First-principles data

formula, space group, system, experimental value, functional, remark, result
WCo(101̄0) surface, "P6₃/mmc, hexagonal", 4.1 Å slab, -, PBEsol+DMFT, -, electronic specific heat coefficient Cel/T 13.090 mJ/(mol K²)
CoPtCuAl5, P4mm, "(110) surface, 4.0 Å film", -, PBEsol+DMFT, -, electronic specific heat coefficient Cel/T 21.792 mJ/(mol K²)
IrCo₂Pt(112̄0) surface, "R3̄m, rhombohedral", 5.3 Å slab, -, PBEsol+DMFT, -, electronic specific heat coefficient Cel/T 83.52 mJ/(mol K²)
Ti5Rh6Ga, Immm, -, -, DFT-r2SCAN, -, E_above_hull 20 meV/atom; cohesive energy 5.75 eV/atom; D(EF) 0.66 per eV per atom; band-structure Sommerfeld coefficient γ_band 18.6 mJ/(mol K²); ρ 8.84 g cm⁻³
Ti2V3W2, R-3m, -, -, DFT-r2SCAN, -, E_above_hull 33 meV/atom; cohesive energy 5.64 eV/atom; D(EF) 0.92 per eV per atom; band-structure Sommerfeld coefficient γ_band 15.26 mJ/(mol K²); ρ 9.61 g cm⁻³; ΔEf with SOC -0.010 eV/atom
NiPtP4, P21/c, element: Pt, -, "r2SCAN, harmonic", -, upper edge divided by lower edge of the lowest-frequency gap in the r2SCAN phonon spectrum (set to 1 without a gap) 1.03; zero-point energy EZP from r2SCAN phonons 56.4 meV/atom; harmonic vibrational entropy at 298 K from r2SCAN 120.0 J/(mol K); mean vibration frequency of platinum atoms with the r²SCAN meta-GGA 159 cm⁻¹; Pt-sublattice mean force constant at the r2SCAN level 342 N/m; r2SCAN rms vibrational amplitude of Pt per Cartesian direction at 0 K 0.025 Å
NbIr3, Pm-3m, -, -, PBEsol+DMFT, -, electronic specific heat coefficient Cel/T 3.452 mJ/(mol K²)
Y₄RhSe₂, "Cmcm, orthorhombic", -, -, r2SCAN+rVV10, -, E_above_hull 52 meV/atom; cohesive energy 5.49 eV/atom; D(EF) 0.53 per eV per atom; band-structure Sommerfeld coefficient γ_band 8.75 mJ/(mol K²); ρ 5.80 g cm⁻³
L12 YTl₃, -, -, -, DFT-r2SCAN, -, E_above_hull 0.0 meV/atom; cohesive energy 2.89 eV/atom; D(EF) 0.49 per eV per atom; band-structure Sommerfeld coefficient γ_band 4.60 mJ/(mol K²); ρ 11.01 g cm⁻³; ΔEf with SOC -0.343 eV/atom
K₄Ru₂OCl₁₀, "I4/mmm, tetragonal", -, -, r2SCAN+rVV10, -, vib. entropy (50 K) 82 J/(mol K); vib. entropy (100 K) 221 J/(mol K); vib. entropy (200 K) 437 J/(mol K); vib. entropy (298 K) 586 J/(mol K); vib. entropy (600 K) 867 J/(mol K); vib. entropy (1000 K) 1080 J/(mol K)
Co₂AlSi₂, "P3̄m1, trigonal", -, -, PBEsol+DMFT, -, electronic specific heat coefficient Cel/T 3.970 mJ/(mol K²)
BaRh3Sn2, P6/mmm, -, -, DFT-r2SCAN, -, E_above_hull 0.0 meV/atom; cohesive energy 4.74 eV/atom; D(EF) 0.35 per eV per atom; band-structure Sommerfeld coefficient γ_band 4.92 mJ/(mol K²); ρ 8.98 g cm⁻³; ΔEf with SOC -0.587 eV/atom
Hf₃Zr₃CoAl₂, "P6̄2m, hexagonal", -, -, DFT-r2SCAN, -, E_above_hull 12 meV/atom; cohesive energy 5.69 eV/atom; D(EF) 1.14 per eV per atom; band-structure Sommerfeld coefficient γ_band 24.12 mJ/(mol K²); ρ 8.57 g cm⁻³; ΔEf with SOC -0.353 eV/atom
CoTa₂Se₆, "P1̄, triclinic", -, -, r2SCAN+rVV10, -, E_above_hull 58 meV/atom; cohesive energy 4.91 eV/atom; D(EF) 0.18 per eV per atom; band-structure Sommerfeld coefficient γ_band 3.78 mJ/(mol K²); ρ 7.52 g cm⁻³; ΔEf with SOC -0.699 eV/atom
hcp Ni, P63/mmc, -, Ni (Fm-3m): Sommerfeld coefficient 7.02 mJ/(mol K²) (low-temperature specific heat), PBEsol+DMFT, -, electronic specific heat coefficient Cel/T 27.35 mJ/(mol K²)
Ti₄WRu₅, "P4/mmm, tetragonal", -, -, DFT-r2SCAN, -, E_above_hull 63 meV/atom; cohesive energy 6.43 eV/atom; D(EF) 0.43 per eV per atom; band-structure Sommerfeld coefficient γ_band 10.1 mJ/(mol K²); ρ 10.12 g cm⁻³; ΔEf with SOC -0.612 eV/atom
RaPbO₃, "Pm3̄m, cubic", temperature: 300, -, "self-consistent phonons (a learned potential corrected by r2SCAN, on DFT's structure as the potential relaxed it when warm)", -, "vibrational entropy at 300 K by SCPH in a potential corrected to r2SCAN 155.5 J/(mol K); dynamical stabilization temperature (SCPH, r2SCAN-corrected potential) 0.0 K; degree of anharmonicity σ at 300 K from SCPH with a machine-learned potential corrected to r2SCAN, neglecting zero-point vibrations 0.27"
CoNiPt₂, "Pmmm, orthorhombic", "Pmmm ordering, 17% unlike pairs", -, PBEsol+DMFT, -, electronic specific heat coefficient Cel/T 48.92 mJ/(mol K²)
Hf₂₁.₉Al₁₆.₅O₄₈.₁N₁₃.₆ glass, -, -, -, r2SCAN+rVV10, a learned potential made the glass, S_vib at T = 300 K 2.12 k_B per atom; zero-point energy 76.9 meV/atom
Y₂Ru₃Rh, "R3̄m, rhombohedral", -, -, DFT-r2SCAN, -, E_above_hull 26 meV/atom; cohesive energy 5.85 eV/atom; D(EF) 0.79 per eV per atom; band-structure Sommerfeld coefficient γ_band 11.16 mJ/(mol K²); ρ 9.16 g cm⁻³
YCoSiN, P4/nmm, -, -, DFT-r2SCAN, -, E_above_hull 44 meV/atom; cohesive energy 5.75 eV/atom; D(EF) 0.45 per eV per atom; band-structure Sommerfeld coefficient γ_band 4.28 mJ/(mol K²); ρ 5.85 g cm⁻³
FeRuAl2, P4/mmm, -, -, DFT-r2SCAN, -, E_above_hull 109 meV/atom; cohesive energy 5.01 eV/atom; D(EF) 0.46 per eV per atom; band-structure Sommerfeld coefficient γ_band 4.36 mJ/(mol K²); ρ 6.79 g cm⁻³
Mn₂FeCr₃O₈, "R3̄m, rhombohedral", -, -, r2SCAN+U, -, heat capacity at 50 K and constant volume 22 J/(mol K); heat capacity at 100 K and constant volume 83 J/(mol K); heat capacity at 200 K and constant volume 196 J/(mol K); heat capacity at 298 K and constant volume 260 J/(mol K); heat capacity at 600 K and constant volume 322 J/(mol K); heat capacity at 1000 K and constant volume 339 J/(mol K)
LiLaO₂, "P2₁/c, monoclinic", -, -, DFT-r2SCAN, -, vib. entropy (50 K) 5.2 J/(mol K); vib. entropy (100 K) 20.8 J/(mol K); vib. entropy (200 K) 56.4 J/(mol K); vib. entropy (298 K) 86.4 J/(mol K); vib. entropy (600 K) 148.8 J/(mol K); vib. entropy (1000 K) 198.0 J/(mol K)
Ca2NiRhZn, Imm2, -, -, DFT-r2SCAN, -, E_above_hull 0.0 meV/atom; cohesive energy 3.51 eV/atom; D(EF) 0.42 per eV per atom; band-structure Sommerfeld coefficient γ_band 4.95 mJ/(mol K²); ρ 5.24 g cm⁻³
Ca₃Mg₃InGa₂, "P6̄2m, hexagonal", -, -, DFT-r2SCAN, -, E_above_hull 14 meV/atom; cohesive energy 2.55 eV/atom; D(EF) 0.50 per eV per atom; band-structure Sommerfeld coefficient γ_band 10.71 mJ/(mol K²); ρ 3.27 g cm⁻³
Hf₃FePt₁₂, "P4/mmm, tetragonal", -, -, DFT-r2SCAN, -, E_above_hull 0.0 meV/atom; cohesive energy 6.68 eV/atom; D(EF) 0.29 per eV per atom; band-structure Sommerfeld coefficient γ_band 10.9 mJ/(mol K²); ρ 19.34 g cm⁻³; ΔEf with SOC -0.913 eV/atom
TaW₂Mo₂(0001) surface, "R3̄m, rhombohedral", 4.6 Å slab, -, PBEsol+DMFT, -, electronic specific heat coefficient Cel/T 24.095 mJ/(mol K²)
Tl₂PaW₃O₁₂, "R3̄m, rhombohedral", -, -, DFT-r2SCAN, -, E_above_hull 52 meV/atom; cohesive energy 6.17 eV/atom; D(EF) 0.27 per eV per atom; band-structure Sommerfeld coefficient γ_band 11.3 mJ/(mol K²); ρ 7.77 g cm⁻³; ΔEf with SOC -2.344 eV/atom
Fe-substituted PdAl₂ (1 of 7 Pd sites), -, -, -, DFT-r2SCAN, -, excess volume relative to the pure elements 9.96 %; formation energy relative to the pure elements -0.5422 eV/atom; formation energy relative to competing phases 0.0777 eV/atom
Ti2Cr2Al7Ga5, I-42m, -, -, PBEsol+DMFT, -, electronic specific heat coefficient Cel/T 182.9 mJ/(mol K²)
L21 Ru₂TiGe, -, -, -, DFT-r2SCAN, -, heat capacity at 50 K and constant volume 13.6 J/(mol K); heat capacity at 100 K and constant volume 50.4 J/(mol K); heat capacity at 200 K and constant volume 82.4 J/(mol K); heat capacity at 298 K and constant volume 91.2 J/(mol K); heat capacity at 600 K and constant volume 97.6 J/(mol K); heat capacity at 1000 K and constant volume 98.8 J/(mol K)